At the r²SCAN level, SrCuIn₂ intermetallic (#63) shows an EFG Vzz (Sr) of 3.85 ×10²¹ V/m², a η of the EFG at Sr of 0.78, an absolute value of the nuclear quadrupole coupling constant of strontium of 28.4 MHz, a highest Sr NQR frequency of 4.49 MHz, an EFG Vzz (Cu) of -1.37 ×10²¹ V/m² and a η of the EFG at Cu of 0.34.